Computed values

Compound, Symmetry, Functional, Result
barium manganese chloride (BaMnCl5), "Cc, #9", r2SCAN+U+rVV10 shifted to the HSE06 gap, theoretical absorption onset relative to the band gap 0.07 eV; absorption threshold for vertical transitions at α = 10 μm⁻¹ 2.91 eV; 589 nm absorption coefficient due to k-conserving transitions 0.00 per μm; maximum theoretical PV efficiency for a 0.5-micrometer-thick absorber (direct absorption only) 12.5 %
Ba2 H1 Pa1 S5, "Cmc2_1, #36", r2SCAN+rVV10 shifted to the HSE06 gap, theoretical absorption onset relative to the band gap 0.24 eV; absorption threshold for vertical transitions at α = 10 μm⁻¹ 2.99 eV; 589 nm absorption coefficient due to k-conserving transitions 0.00 per μm; maximum theoretical PV efficiency for a 0.5-micrometer-thick absorber (direct absorption only) 9.5 %
Si, "P222_1, #17", r2SCAN shifted to the HSE06 gap, theoretical absorption onset relative to the band gap 0.52 eV; absorption threshold for vertical transitions at α = 10 μm⁻¹ 2.64 eV; 589 nm absorption coefficient due to k-conserving transitions 4.1 per μm; maximum theoretical PV efficiency for a 0.5-micrometer-thick absorber (direct absorption only) 16.4 %
Cu1 H4 N1 Se4 W1, "P1, #1", r2SCAN+rVV10 shifted to the HSE06 gap, theoretical absorption onset relative to the band gap 0.47 eV; absorption threshold for vertical transitions at α = 10 μm⁻¹ 2.31 eV; 589 nm absorption coefficient due to k-conserving transitions 0.00 per μm; maximum theoretical PV efficiency for a 0.5-micrometer-thick absorber (direct absorption only) 13.5 %
cesium copper neptunium selenide (CsCuNpSe3), "Cmcm, #63", r2SCAN+rVV10 shifted to the HSE06 gap, theoretical absorption onset relative to the band gap 0.33 eV; absorption threshold for vertical transitions at α = 10 μm⁻¹ 2.32 eV; 589 nm absorption coefficient due to k-conserving transitions 0.61 per μm; maximum theoretical PV efficiency for a 0.5-micrometer-thick absorber (direct absorption only) 16.7 %
H1 K1 Se3, "P-1, #2", r2SCAN+rVV10 shifted to the HSE06 gap, theoretical absorption onset relative to the band gap 0.22 eV; absorption threshold for vertical transitions at α = 10 μm⁻¹ 2.72 eV; 589 nm absorption coefficient due to k-conserving transitions 1.1 per μm; maximum theoretical PV efficiency for a 0.5-micrometer-thick absorber (direct absorption only) 18.0 %
Am1 Au2 O16 S4, "C2/m, #12", r2SCAN shifted to the HSE06 gap, theoretical absorption onset relative to the band gap 0.05 eV; absorption threshold for vertical transitions at α = 10 μm⁻¹ 2.04 eV; maximum theoretical PV efficiency for a 0.5-micrometer-thick absorber (direct absorption only) 18.0 %
FeAu2ScO6, C2/c, r2SCAN+U shifted to the HSE06 gap, theoretical absorption onset relative to the band gap 0.45 eV; absorption threshold for vertical transitions at α = 10 μm⁻¹ 3.22 eV; 589 nm absorption coefficient due to k-conserving transitions 0.00 per μm; maximum theoretical PV efficiency for a 0.5-micrometer-thick absorber (direct absorption only) 12.4 %
Ca1 La1 N1 O1, "Pbcm, #57", r2SCAN shifted to the HSE06 gap, theoretical absorption onset relative to the band gap 0.42 eV; absorption threshold for vertical transitions at α = 10 μm⁻¹ 3.18 eV; 589 nm absorption coefficient due to k-conserving transitions 0.055 per μm; maximum theoretical PV efficiency for a 0.5-micrometer-thick absorber (direct absorption only) 12.3 %
TlBi3O4Br2, Amm2, r2SCAN shifted to the HSE06 gap with spin–orbit coupling, theoretical absorption onset relative to the band gap 0.57 eV; absorption threshold for vertical transitions at α = 10 μm⁻¹ 3.46 eV; 589 nm absorption coefficient due to k-conserving transitions 0.00 per μm; maximum theoretical PV efficiency for a 0.5-micrometer-thick absorber (direct absorption only) 7.7 %
Cl1 Cs1 I2 Pb1, "P4/mmm, #123", r2SCAN+rVV10 shifted to the HSE06 gap, theoretical absorption onset relative to the band gap 0.04 eV; absorption threshold for vertical transitions at α = 10 μm⁻¹ 2.68 eV; 589 nm absorption coefficient due to k-conserving transitions 2.8 per μm; maximum theoretical PV efficiency for a 0.5-micrometer-thick absorber (direct absorption only) 23.7 %
Bi1 Cu2 La1 O2 Se2, "P4mm, #99", r2SCAN shifted to the HSE06 gap with spin–orbit coupling, theoretical absorption onset relative to the band gap 0.05 eV; absorption threshold for vertical transitions at α = 10 μm⁻¹ 1.79 eV; 589 nm absorption coefficient due to k-conserving transitions 19 per μm; maximum theoretical PV efficiency for a 0.5-micrometer-thick absorber (direct absorption only) 24.1 %
rhodium fluoride (RhF4), "Cmmm, #65", r2SCAN+rVV10 shifted to the HSE06 gap, theoretical absorption onset relative to the band gap 0.47 eV; absorption threshold for vertical transitions at α = 10 μm⁻¹ 2.55 eV; 589 nm absorption coefficient due to k-conserving transitions 0.46 per μm; maximum theoretical PV efficiency for a 0.5-micrometer-thick absorber (direct absorption only) 13.4 %
calcium silver indium chloride (CaAg2InCl8), "P2/m, #10", r2SCAN+rVV10 shifted to the HSE06 gap, theoretical absorption onset relative to the band gap 0.04 eV; absorption threshold for vertical transitions at α = 10 μm⁻¹ 0.73 eV; 589 nm absorption coefficient due to k-conserving transitions 9.1 per μm; maximum theoretical PV efficiency for a 0.5-micrometer-thick absorber (direct absorption only) 19.2 %
Pb3 S1 Se2, "Immm, #71", r2SCAN+rVV10 shifted to the HSE06 gap, theoretical absorption onset relative to the band gap 0.20 eV; absorption threshold for vertical transitions at α = 10 μm⁻¹ 1.81 eV; 589 nm absorption coefficient due to k-conserving transitions 20 per μm; maximum theoretical PV efficiency for a 0.5-micrometer-thick absorber (direct absorption only) 21.3 %
sodium bismuth protactinium sulfide (NaBi2PaS6), "R3, #146", r2SCAN+rVV10 shifted to the HSE06 gap, theoretical absorption onset relative to the band gap 0.25 eV; absorption threshold for vertical transitions at α = 10 μm⁻¹ 2.83 eV; 589 nm absorption coefficient due to k-conserving transitions 0.00 per μm; maximum theoretical PV efficiency for a 0.5-micrometer-thick absorber (direct absorption only) 8.7 %